compound & space group & system & theory & result \\
\hline
U2O3Br4 & C2/m & - & r2SCAN+rVV10 & mean Bader charge (U) 2.67 e; mean Bader charge (O) -1.09 e; mean Bader charge (Br) -0.52 e \\
monoclinic VSnKO$_5$ & C2/c & - & r²SCAN & hole mass (along c) 2.5 m_e; hole mass (normal to the bc plane) 17 m_e; hole mass (along b) 21 m_e \\
triclinic Cu$_3$K$_2$Se$_4$O$_{12}$ & P$\bar{1}$ & neutral Se vacancy defect (site 1 of 2), 42-site supercell & HSE & theoretical gap between filled and empty levels 2.039 eV; net spin moment of the cell 6 μB; largest spin moment on one atom 0.788 μB \\
monoclinic Pt$_3$Ca$_2$Ge$_2$ & C2/m & - & r²SCAN & theoretical band gap 0.00 eV \\
trigonal GaZr$_{10}$Sb$_6$ & P$\bar{3}$1m & - & r²SCAN & unscreened plasma energy of free electrons 2.47 eV; least unscreened plasma energy over polarisations 1.86 eV; lowest plasmon 17.29 eV; sunlight absorbed by an opaque piece 46 %; daylight through a 10 nm film 28 %; width of hyperbolic range 0.00 eV \\
tetragonal Sn$_2$BeMgAs$_4$ & I$\bar{4}$ & substitutional C on the As site & HSE & transition level above valence band (0/-1) 0.04 eV; transition level below conduction band (0/-1) 1.23 eV \\
monoclinic Os$_2$Pb$_3$O$_8$ & P2/m & - & HSE & net magnetic moment 0.00 μB per atom \\
orthorhombic MgNa$_2$Cl$_4$ & Pbam & - & r²SCAN & strongest infrared line 190 cm-1; strongest infrared line's intensity 266 km/mol; total infrared intensity 1248 km/mol; highest polar longitudinal frequency 358 cm-1 \\
orthorhombic Nb$_3$B$_4$ & Immm & - & r²SCAN & London penetration depth without defects in r2SCAN, with any correction for spin-orbit coupling 39 nm; coherence length without defects in r2SCAN, with any correction for spin-orbit coupling 3485 nm; product of λ and the phonons' mean square energy in r2SCAN, with any correction for spin-orbit coupling 756 meV²; logarithmic mean energy of the phonons that couple in r2SCAN, with any correction for spin-orbit coupling 35.9 meV \\
trigonal IrScYO$_6$ & P$\bar{3}$1c & 193Ir nuclear gamma resonance (NGR) spectrum & r²SCAN & isomer shift against Ir metal (Ir) 0.84 mm/s \\
Cu8SnS8 & P-4m2 & - & r²SCAN & electrons per atom (filled shells, Cu 3d) 9.6; band centre from the Fermi level (filled shells, Cu 3d) -2.45 eV; electrons per atom (filled shells, Sn 5s) 1.2; band centre from the Fermi level (filled shells, Sn 5s) -8.80 eV; electrons per atom (filled shells, Sn 5p) 2.0; electrons per atom (filled shells, S 3p) 4.8 \\
monoclinic Ge$_4$Te$_4$SSe$_3$ & Cm & - & rVV10 & lowest optical phonon at the zone centre (negative if imaginary) -28.05 cm⁻¹ \\